* In3AsS2 in Pmn21: r2SCAN+rVV10 total magnetic moment per atom 0.00 μB per atom
* monoclinic Cu2ZnF8 (copper zinc fluoride) in P21/c: r²SCAN electric field gradient V_zz at Cu -25.8 ×10²¹ V/m², copper electric field gradient (EFG) asymmetry parameter 0.04, Cu quadrupolar coupling constant C_Q (absolute value) 137 MHz, highest Cu NQR frequency 68.5 MHz, electric field gradient V_zz at Zn -1.94 ×10²¹ V/m², zinc electric field gradient (EFG) asymmetry parameter 0.85
* TbAl3Cl12 in P3112, Cl vacancy, site 6c at 0.01 0.18 0.51: r2SCAN+rVV10 with HSE06 band edges zero-phonon line energy E_ZPL for capture of a hole by the defect with charge 0 3.59 eV, reorganisation energy λ for hole capture by a centre of charge 0 1.70 eV, E_em (radiative h⁺ capture, initial charge 0) 1.89 eV, full width at half maximum of the emission band at 300 K for hole capture at charge 0 0.73 eV
* Fr2Cu2F7 in C2/m: HSE max abs(m) in Cu atomic spheres 0.48 μ_B
* triclinic C28H30MnN6O8S2 in P-1: r2SCAN+rVV10 formation energy -0.26 eV atom⁻¹
* tetragonal Pd2NiSn intermetallic in P4/mmm: HSE12s electronic density of states near the Fermi level (within about 0.2 eV) 0.260 states/eV per atom, Fermi-surface average of v_F 3.509 10⁵ m/s
* orthorhombic RbCdBr3 (rubidium cadmium bromide) in Pnma: r2SCAN+rVV10 ΔE(VB1–VB2) 0.00 eV
* orthorhombic CsEuZnSe3 (cesium europium zinc selenide) in Cmcm, Mössbauer hyperfine parameters of 151Eu: r2SCAN+rVV10 Eu Mössbauer isomer shift with respect to EuF3 -3.4 mm/s
* orthorhombic ZnTlP3O9 in Pbcm: r2SCAN shifted to the HSE06 gap direct absorption edge (α = 1 μm⁻¹) 5.72 eV, calculated optical absorption onset relative to E_g 0.02 eV, direct absorption edge (α = 10 μm⁻¹) 6.18 eV, optical absorption coefficient for vertical transitions at a wavelength of 589 nm 0.00 per μm, limiting efficiency of a 0.5-micrometre-thick solar cell based on the direct absorption spectrum 0.0 %
* orthorhombic TiTaB2 (titanium tantalum boride) in Amm2: r²SCAN product of resistivity and electron mean free path along the least favourable axis 17.5 ×10⁻¹⁶ Ω m²
* LuAsO4 in I41/amd: HSE calculated smallest valence-to-conduction band separation at the same k-point 5.95 eV
* NaCl-type SnS: r²SCAN optical absorption per unit volume of a small spherical particle in water between 400 and 700 nm 7.9 μm²/μm³, optical absorption per unit volume of a small spherical particle in water between 700 and 1350 nm 2.4 μm²/μm³
* BaY4Ag5 in P4/mmm: r²SCAN (remark: metallic, and in good metals electrons carry most of the heat) Pugh's ratio B/G 2.49, longitudinal elastic wave velocity (v_l) 3.66 km/s, shear wave velocity 1.87 km/s, mean sound velocity v_m 2.10 km/s, characteristic Debye temperature Θ 212 K, κ_min 0.48 W m⁻¹ K⁻¹
* tetragonal ordered Mg2In2.5Al0.5 in P4/m: r²SCAN Al quadrupolar coupling constant C_Q (absolute value) 2.70 MHz, highest Al NQR frequency 0.809 MHz
* hexagonal InGa2P3 (indium gallium phosphide) in P63mc: GGA-PBEsol (remark: without LO-TO splitting) highest-frequency Γ mode without LO–TO splitting 380 1/cm
* chalcopyrite MgSiAs2: AMSET (on HSE06's bands) electron mobility in the photodiode 404.5 cm2/V·s, mobility μ_p of holes in the photodiode material 345.6 cm2/V·s
* rock-salt CsH(110) slab in Fm-3m, terminated by CsH over CsH: r2SCAN+rVV10 filled surface-state position with respect to the VB maximum 0.31 eV, direction-averaged surface stress (tensile positive) 0.1 N/m
* orthorhombic Mn5Pt6Cu intermetallic in Immm: r²SCAN plasma frequency ω_p 3.09 eV, RMS Fermi velocity 5.49 ×10⁵ m/s, product of resistivity and mean free path 30.4 ×10⁻¹⁶ Ω m², lowest plasma frequency ω_p 2.31 eV, plasma frequency along the direction where it is highest 3.66 eV, electrical resistivity times electron mean free path (ρ·λ) for transport along the best axis 22.7 ×10⁻¹⁶ Ω m²
* trigonal HfFe5S6 (hafnium iron sulfide) in P-31m: PET-OMat-S (machine-learned potential) (remark: not the ground state) maximum phonon frequency at Γ (simulation cell) 349.4 1/cm
* delafossite GaCuO2 in R-3m, V(Cu) center, Δμ at the growth limit of lowest defect ΔH_f: r2SCAN with HSE06 band edges (remark: further charges may be stable) formation energy with the Fermi level at midgap 0.69 eV
* cubic TiC (100)/rhombohedral CuAlO2 (11-20) interface: r2SCAN+rVV10 with HSE06 band edges (remark: this method failed a lab check: a barrier's change between two metals on one substrate) φ_Bn 2.34 eV, φ_Bp 1.16 eV
* glassy Hf0.59La0.41Ox: r2SCAN with HSE06's shift (remark: a learned potential made the glass) calculated Tauc optical gap 5.318 eV, n at 633 nm 2.073
* orthorhombic BaCaHgP2 (barium calcium mercury phosphide) in Cmc21: r2SCAN+rVV10 Ca quadrupolar coupling constant C_Q (absolute value) 1.12 MHz, highest Ca NQR frequency 0.234 MHz
* SrCa2PdPt8 in R-3m: r²SCAN density of states at the Fermi level 0.59 per eV per atom
* tetragonal MgF2 (110) grown on α-Al (100): r2SCAN+rVV10 (remark: this method missed its lab check) out-of-plane electronic dielectric constant of the film 1.96
* calciotantite (Ta4CaO11), mobile holes (h⁺): HSE06+SOC peak thermoelectric power factor per relaxation time at 300 K for a thermopower magnitude of 100 μV/K or more 5.8 ×10¹⁰ W/(m K² s)
* α-quartz-type BAsO4: r²SCAN wavenumber of the most intense infrared band 895 1/cm, IR intensity of the most intense mode 2448 km/mol, combined IR intensity of all vibrational modes 5620 km/mol, largest ω_LO among the polar modes 1130 1/cm
* Sr2CuN2 in I4/mmm, (110) surface: r²SCAN specific surface energy 0.61 J/m2
* orthorhombic BaGaF5 (barium gallium fluoride) in P212121: r²SCAN largest ω_LO among the polar modes 595 1/cm
* trigonal CsRb2Br3 (cesium rubidium bromide) in P-3m1: HSE calculated electronic band gap 5.52 eV
* monoclinic Y6SiS5 in C2/m: r²SCAN elastic stiffness constant C11 162 GPa, elastic stiffness constant C12 46.6 GPa, elastic stiffness constant C13 63.5 GPa, elastic stiffness constant C22 160 GPa, elastic stiffness constant C23 64.3 GPa, elastic stiffness constant C33 143 GPa
* Sc3Ag3VTe8 in R-3m, at 6 GPa: PBEsol+DMFT calculated electronic band gap 0.00 eV